{"formula": "BaAg2S2", "sg": "P-3m1", "xc": "SevenNet-l3i5 (machine-learned potential)", "unit-cell volume (Z = 1) [Å³]": 123.5, "volume per atom [Å³]": 24.70}
{"formula": "KSbSe2", "sg": "P2/c", "xc": "PET-MAD-S 1.6 (machine-learned potential)", "unit cell volume [Å³]": 530.9, "number of atoms in the cell": 16, "volume per atom [Å³]": 33.18}
{"formula": "Ba4Li8SnBiAs6", "sg": "I-42m", "xc": "GAM", "volume of the unit cell (40 atoms) [Å³]": 988.8}
{"formula": "BaSr3Hg4In4", "sg": "Pm", "xc": "r2SCAN meta-GGA", "conventional cell volume [Å³]": 356.2, "number of formula units Z": 1, "volume per atom [Å³]": 29.68}
{"formula": "ScSi2", "sg": "P6/mmm", "xc": "PBEsol+U", "cell volume V [Å³]": 49.53, "number of atoms in the cell": 3}
{"formula": "W2Mo4NbCrC8", "sg": "Cm", "xc": "MACE-MPA-0 (machine-learned potential)", "unit cell volume [Å³]": 328.8, "number of atoms in the cell": 32, "volume per atom [Å³]": 10.28}
{"formula": "TaMo8", "sg": "I4/mmm", "xc": "r2SCAN+D3(BJ)-ATM", "volume of the conventional unit cell (Z = 2) [Å³]": 283.5}
{"formula": "Sc6Rh2Au", "sg": "Immm", "xc": "r2SCAN meta-GGA", "unit cell volume (36 atoms) [Å³]": 731.9}
{"formula": "CoIr2", "sg": "C2/c", "xc": "DFT (PBEsol)", "unit cell volume (Z = 4) [Å³]": 153.6}
{"formula": "PbGeSeTe", "sg": "P4/mmm", "xc": "PET-OMat-S (machine-learned potential)", "cell volume (Z = 1) [Å³]": 118.7}
{"formula": "MoNi4Pd2", "sg": "P1", "xc": "r2SCAN meta-GGA", "volume of the unit cell [Å³]": 174.2, "number of atoms in the cell": 14, "volume per atom [Å³]": 12.44}
{"formula": "CO2", "sg": "Cc", "xc": "HSE06 hybrid DFT", "cell volume [Å³]": 188.9, "number of formula units Z": 8}